First-principles data

We ran HSE on the TlDyTe₂(011̄2) surface (R3̄m, no. 166) (terminated by Te over TlDy, from the bulk band edges) (remark: 4f levels left out) and found that its surface ionization energy is 4.90 eV.

When the Be₂ClF₇(010) surface (Ama2, no. 40) is calculated with r2SCAN+rVV10, the surface ionization energy is 9.11 eV.

We ran HSE on the magnesium sulphide(011̄2) surface (R3m, no. 160) (terminated by a half layer of Mg over S, Mg and S, from the bulk band edges) and found that its surface ionization energy is 7.24 eV.

We ran HSE on the Ba₇Sn(BO₃)₆(101̄1) surface (R3̄, no. 148) (terminated by BO over BaO₂, from the bulk band edges) and found that its surface ionization energy is 6.60 eV.

When the cubic barium chloride(110) surface (Fm3̄m, no. 225) (terminated by a half layer of BaCl₂ over BaCl₂, from the bulk band edges) is calculated with HSE, the surface ionization energy is 7.53 eV.

We ran HSE on the (101) surface of RhSbO4 (I41md) (ending in half a plane of Sb over O, from the bulk band edges) and found that its surface ionization energy is 6.37 eV.

We ran r²SCAN on the Na₂Pd₃O₄(001) surface (Immm, no. 71) (terminated by Na over 2 O, from the bulk band edges) (remark: The ionisation energy lies outside the usual range, so it may be wrong) and found that its surface ionization energy is 1.73 eV.

We ran HSE on an isolated sheet of WMo₂Se₄Te₂ (remark: doubtful) and found that its ionization energy is 5.80 eV.

When the (011̄2) surface plane of takedaite (tricalcium diborate) (terminated by O over Ca, from the bulk band edges) is calculated with HSE, the surface ionization energy is 6.69 eV.

When the La₄Bi₂AsN₂(010) surface (C2/m, no. 12) (8.3 Å slab) is calculated with BEEF-vdW, the surface ionization energy is 3.16 eV.

We ran OFR2 on the (010) surface of Ga4BNP4 (Cm) (5.4 Å film) and found that its surface ionization energy is 5.34 eV.

When the neptunium tribromide(0001) surface (P6₃/m, no. 176) (4.4 Å slab) is calculated with HSE, the surface ionization energy is 6.54 eV.

When the (101̄0) surface plane of lithium niobite (LiNbO₂) (terminated by Nb (out of NbO₂) over 2 O (out of NbO₂) and 2 Li, from the bulk band edges) is calculated with r²SCAN, the surface ionization energy is 3.54 eV.

We ran GGA-PBEsol on the (001) surface of GeO2 (C2/m) (10.5 Å film) and found that its surface ionization energy is 8.33 eV.

We ran r²SCAN on the (11-20) surface of Zn2ScSbO6 (R3) (ending in 2 O over O, from the bulk band edges) and found that its surface ionization energy is 7.46 eV.

We ran r²SCAN on the wurtzite-stannite Cu₂MnSiSe₄(120) surface (terminated by CuSe over MnSe and Se, from the bulk band edges) and found that its surface ionization energy is 5.05 eV.